formula, space group, functional, reflectance at 450 nm [%], reflectance at 550 nm [%], reflectance at 633 nm [%], reflectance at 650 nm [%]
orthorhombic Cu2PtS4, Imma, r2SCAN, 45, 41, 43, 43
orthorhombic Cu5Ga2La, Immm, r2SCAN, 50, 63, 74, 75
orthorhombic In3Mg2Sr2, Cmcm, r2SCAN, 57, 64, 59, 57
rhombohedral PdPt4Te8, R-3m, r²SCAN+rVV10, 50, 53, 57, 57
orthorhombic In3La2Rh, Pmm2, r2SCAN, 45, 51, 50, 51
AgPd2AuO4, P2/m, r2SCAN, 31, 38, 45, 45
tetragonal As3Ca2Mg5N2, I4/mmm, r2SCAN, 26, 19, 14, 13
orthorhombic Al3Cu5, Cmmm, r2SCAN, 61, 60, 55, 54
LaMgZn2Ge2, P-3m1, r2SCAN, 54, 50, 53, 53
Zn6Ga12Al, R-3, r2SCAN, 80, 84, 84, 84
In2Ta3Se6, P-6m2, r²SCAN+rVV10, 47, 38, 36, 37
tetragonal Al8LaNi4, I4/mmm, r2SCAN, 52, 51, 50, 51
monoclinic Ca4Ir8P7, P2_1/m, r2SCAN, 43, 46, 45, 45
orthorhombic LaSSe2, Cmcm, r²SCAN+rVV10, 47, 61, 70, 70
tetragonal GaNSc2Zr, P4/mmm, r2SCAN, 53, 55, 55, 53
orthorhombic B2DyIr2, Fddd, r2SCAN, 42, 37, 34, 34
monoclinic In3Ni2Sr3, C2/m, r2SCAN, 52, 55, 54, 55
orthorhombic Ga5Mg6Sn, Immm, r2SCAN, 76, 70, 77, 76
tetragonal Al2BaZn9, I4_1/amd, r2SCAN, 73, 73, 73, 73
orthorhombic Al4MgRh, Pmma, r2SCAN, 67, 63, 61, 61
rhombohedral CuGa4Ni2Y, R-3m, r2SCAN, 45, 42, 48, 50
orthorhombic Pd5SrTe2, Immm, r2SCAN, 36, 42, 43, 44
MgAgGa, P-62m, r2SCAN, 77, 71, 68, 67
La2Pd3PtAl2, P3m1, r2SCAN, 40, 42, 51, 53
orthorhombic CaPd6Y5, Immm, r2SCAN, 35, 51, 64, 64
tetragonal Ca3InMg2, P4/mmm, r2SCAN, 55, 62, 60, 60
tetragonal P2RaTc2, I4/mmm, r2SCAN, 31, 39, 47, 48
La3Ni2Pt2Ge4, Immm, r2SCAN, 43, 37, 41, 42
orthorhombic Au2CaIn5, Immm, r2SCAN, 70, 71, 73, 73
orthorhombic Au5Ca2Zn4, Immm, r2SCAN, 61, 65, 71, 72
orthorhombic Cu3Ni, Cmmm, r2SCAN, 61, 67, 70, 70
cubic Fr3H6Mn, Fm-3m, r2SCAN, 10, 7, 6, 6